At the r2SCAN+D4 level, monoclinic GeP (C2/m) shows a cell volume (24 atoms) of 517.0 Å³.
At the DFT-HSE06 level, BaLu2ThO6 (Pmn21, #31) shows a cell volume (Z = 2) of 302.4 Å³ and a volume per atom of 15.12 Å³.
At the DFT-PBE level, NaZnVO4 (Cmcm, #63) shows a unit cell volume (28 atoms) of 346.1 Å³ and a volume per atom of 12.36 Å³.
According to DFT-PBE, CuGaS2 (copper gallium sulfide) (P63/mmc, #194) has a volume of the conventional unit cell of 160.4 Å³, a number of formula units Z of 2 and a volume per atom of 20.05 Å³.